DFT results

Li$_2$HgSnS$_3$Te (Cm) / r²SCAN / cell volume (Z = 2) 402.6 Å³
NdCuAl (P$\bar{6}$2m) / r²SCAN / conventional cell volume 183.8 Å³ / number of atoms in the cell 9
NpTc2 (R-3m) / r²SCAN / volume of the conventional unit cell (hexagonal axes) 325.6 Å³ / number of atoms in the cell 18
SiSnO4 (Cmmm) / GGA-PBEsol / unit cell volume 119.1 Å³ / number of formula units Z 2 / volume per atom 9.927 Å³
Mg2Sn3O8 (C2/m) / OFR2 / cell volume V 322.6 Å³ / number of atoms in the cell 26
FeI4 (I-42m) / rVV10 / cell volume (10 atoms) 375.0 Å³ / volume per atom 37.50 Å³
Mn2P (Pnma) / r²SCAN / unit-cell volume 143.9 Å³ / number of formula units Z 4
SrLaAuTe$_2$Se (Cmcm) / r²SCAN+rVV10 / volume of the conventional unit cell (24 atoms) 717.8 Å³ / volume per atom 29.91 Å³
MoReS$_4$ (P$\bar{6}$m2) / r²SCAN+D3(BJ) / cell volume V 107.6 Å³ / number of atoms in the cell 6
TaPbP (P4/nmm) / SG4 / conventional cell volume 118.4 Å³ / number of atoms in the cell 6 / volume per atom 19.73 Å³
Li$_3$Tl (Fm$\bar{3}$m) / WC / volume of the conventional unit cell 290.6 Å³ / number of atoms in the cell 16
RbYSe$_2$ (R$\bar{3}$m) / r²SCAN+rVV10 / cell volume (hexagonal axes, Z = 3) 361.9 Å³
LaMn2Sn2Sr (P4mm) / r²SCAN / unit-cell volume (Z = 1) 163.4 Å³ / volume per atom 27.24 Å³
CsLiCeO$_3$ (Cmcm) / r²SCAN / cell volume (Z = 4) 421.2 Å³ / volume per atom 17.55 Å³
WNi13Pd2Al4 (P4/m) / r²SCAN / unit cell volume (Z = 1) 231.2 Å³
Sr$_8$ON$_4$ (F$\bar{4}$3m) / r²SCAN+rVV10 / conventional cell volume (Z = 4) 1295 Å³
LaTaO4 (Pca21) / r²SCAN / volume of the conventional unit cell 654.7 Å³ / number of atoms in the cell 48
WNi2Si3 (Pmc21) / PET-OMAD-S (machine-learned potential) / volume of the unit cell (12 atoms) 152.3 Å³
Cu5CoSn2 (Pmm2) / r²SCAN / conventional cell volume 109.1 Å³ / number of formula units Z 1
Ga$_2$SbS$_4$ (I4/m) / PET-OMAD-S (machine-learned potential) / unit cell volume (Z = 2) 317.0 Å³
Sc$_3$MnN (R$\bar{3}$c) / GGA-PBEsol / volume of the conventional unit cell (hexagonal axes) 490.9 Å³ / number of formula units Z 6 / volume per atom 16.36 Å³
ordered KSn$_{0.5}$Si$_{0.5}$Te$_2$ (I$\bar{4}$2m) / r²SCAN+rVV10 / volume of the conventional unit cell 541.9 Å³ / number of atoms in the cell 16
1T-PdTe$_2$ / LAK / cell volume (Z = 1) 83.17 Å³
TiIrZnGa (F$\bar{4}$3m) / r²SCAN / conventional cell volume 229.6 Å³ / number of atoms in the cell 16